DFT results

compound; symmetry; method; result
Sc2Mg2PtAuZn2; P-4m2; r2SCAN; "unit-cell volume 139.3 Å³; number of formula units Z 1"
Ag2LuGaSe2Te2; C2; r2SCAN; "cell volume V 480.0 Å³; number of formula units Z 2; volume per atom 30.00 Å³"